Simulation summary

CdSnP2 (100) deposited on GaAs (100), lattice match 2 | r2SCAN+rVV10 | shortest interatomic distance across the interface 2.32 angstrom
Nb3Si2 (111) deposited on Te (10-10) | r2SCAN+rVV10 | shortest interatomic distance across the interface 2.57 angstrom | interface dipole -0.47 eV
CoSi2 (110) deposited on SrO (100), lattice match 2 | r2SCAN+rVV10 | shortest interatomic distance across the interface 2.01 angstrom | interface dipole 2.46 eV
ScSi (001) deposited on LiF (100) | r2SCAN+rVV10 | shortest interatomic distance across the interface 2.16 angstrom | interface dipole 1.56 eV